Within DFT (r2SCAN), K$_3$MoO$_7$P (C2/m) is found to have a theoretical minimum direct band gap of 3.71 eV.

Rb2CaThO4 (P2/m) was studied in hybrid DFT (HSE06), where its theoretical minimum direct band gap equals 4.69 eV, its theoretical E$_{gap}$ with SO coupling equals 4.44 eV and its theoretical lowest direct bandgap including spin-orbit interaction equals 4.59 eV.